Simulation summary

When B11 CuTi is calculated with LDA, the unit cell volume is 53.27 Å³ and the number of atoms in the cell is 4.

We ran r2SCAN on trigonal BaLaO₁₃Si₃Y₃ (P3̄) and found that its unit cell volume is 554.8 Å³ and its number of formula units Z is 2.

We ran r2SCAN+rVV10 on monoclinic Cd₂OSr₆ (P2₁/c) and found that its unit cell volume (18 atoms) is 619.7 Å³ and its volume per atom is 34.43 Å³.

We ran r2SCAN+U+rVV10 on monoclinic Cl₄CrO₂W (C2/m) and found that its unit cell volume (16 atoms) is 304.5 Å³.

We ran PBEsol on monoclinic Ga₄La₃Sn₂ (C2/m) and found that its unit cell volume (18 atoms) is 447.1 Å³.

We ran MACE-MPA-0 (machine-learned potential) on orthorhombic CN₃Ta₂V₂ (Fmm2) and found that its unit cell volume (Z = 4) is 321.8 Å³ and its volume per atom is 10.06 Å³.

When Sr2MgWO6 (Fm-3m) is calculated with SevenNet-l3i5 (machine-learned potential), the unit cell volume is 517.2 Å³ and the number of atoms in the cell is 40.

When monoclinic Hg₂SSe (Cm) is calculated with Stillinger-Weber (force field), the unit cell volume is 425.2 Å³, the number of formula units Z is 4 and the volume per atom is 26.58 Å³.

We ran r2SCAN on BeSi12N16 (P1) and found that its unit cell volume is 294.1 Å³, its number of atoms in the cell is 29 and its volume per atom is 10.14 Å³.

When Sc4AuSiC2 (P-6m2) is calculated with r2SCAN, the unit cell volume (Z = 1) is 132.2 Å³.

When D022-MgAl3 (I4/mmm) is calculated with r2SCAN+rVV10, the unit cell volume is 138.0 Å³, the number of formula units Z is 2 and the volume per atom is 17.26 Å³.

When rhombohedral Mo₆Te₈Tl (R3̄) is calculated with vdW-DF-cx, the unit cell volume (hexagonal axes) is 1155 Å³, the number of formula units Z is 3 and the volume per atom is 25.67 Å³.

When PbSn5Br12 (C2/m) is calculated with r2SCAN+rVV10, the unit cell volume (36 atoms) is 1224 Å³.

When orthorhombic CrNb₂Si₆ (C222) is calculated with PBE, the unit cell volume is 250.3 Å³, the number of atoms in the cell is 18 and the volume per atom is 13.91 Å³.

We ran r2SCAN+rVV10 on monoclinic C₈H₅BrO₃ (P2₁/c) and found that its unit cell volume is 720.8 Å³ and its number of atoms in the cell is 68.

When tetragonal Cd₃Se₃SnTe (P4mm) is calculated with LDA, the unit cell volume (8 atoms) is 192.2 Å³.

We ran EAM (force field) on monoclinic Co₃Ni₇ (C2/m) and found that its unit cell volume (20 atoms) is 219.5 Å³.

When tetragonal rutile O₂V is calculated with r2SCAN, the unit cell volume is 58.58 Å³ and the number of atoms in the cell is 6.

We ran r2SCAN on Na3PaO4 (Fmmm) and found that its unit cell volume (64 atoms) is 865.3 Å³.

We ran r2SCAN on orthorhombic AlSbSrTe₄ (Ama2) and found that its unit cell volume (Z = 4) is 1024 Å³.

When rhombohedral Al₂BiLaO₆ (R32) is calculated with PBEsol, the unit cell volume (hexagonal axes) is 322.9 Å³ and the number of atoms in the cell is 30.

When hexagonal ordered W₀.₅Mo₀.₅S₂ (P6̄m2) is calculated with GFN1-xTB (tight binding) (remark: doubtful: it relaxed to a cell whose proportions differ from the given one's by over 8%), the unit cell volume is 103.8 Å³ and the number of atoms in the cell is 6.

We ran MACE-MPA-0 (machine-learned potential) on PbFCl-type BrCeO and found that its unit cell volume (Z = 2) is 124.8 Å³.

When orthorhombic Al₂As₃Ga (Cmcm) is calculated with PET-MAD-S 1.6 (machine-learned potential), the unit cell volume is 530.0 Å³, the number of formula units Z is 4 and the volume per atom is 22.09 Å³.

When LaLuO3 (P3m1) is calculated with MACE-MPA-0 (machine-learned potential), the unit cell volume (5 atoms) is 73.36 Å³ and the volume per atom is 14.67 Å³.

When orthorhombic ordered In₀.₈Ga₀.₂N (Immm) is calculated with PET-MAD-S 1.6 (machine-learned potential), the unit cell volume is 239.7 Å³ and the number of atoms in the cell is 20.

We ran LAK on cubic ITl and found that its unit cell volume is 82.92 Å³, its number of atoms in the cell is 2 and its volume per atom is 41.46 Å³.

When anyuiite (AuPb₂) is calculated with PBE+D3(BJ), the unit cell volume is 307.2 Å³, the number of formula units Z is 4 and the volume per atom is 25.60 Å³.

We ran rev-vdW-DF2 on PbSnO3 (P4mm) and found that its unit cell volume (Z = 1) is 69.94 Å³.

When hexagonal PbTi₃ (P6₃/mmc) is calculated with PET-OMAD-S (machine-learned potential), the unit cell volume (8 atoms) is 143.4 Å³.

When orthorhombic MoSi₆VW (Fmm2) is calculated with TM, the unit cell volume (Z = 4) is 469.5 Å³ and the volume per atom is 13.04 Å³.

We ran MACE-MPA-0 (machine-learned potential) on tetragonal Cu₂Sc₂Zn (P4/mbm) and found that its unit cell volume (Z = 2) is 172.6 Å³.